First-principles data

C$_{26}$H$_{22}$N$_{4}$O$_{2}$ (P-1, triclinic) by r²SCAN+rVV10 => electron mass (at 12° from [111]) 5.5 m_e, electron mass (at 12° from [1−10]) 13 m_e, electron mass (at 7° from [11−1]) 17 m_e
C7H6BFO2 (P-1) by r²SCAN+rVV10 => electron mass (along b) 1.4 m_e, electron mass (at 5° from the normal to the bc plane) 5.1 m_e, electron mass (normal to the ab plane) 41 m_e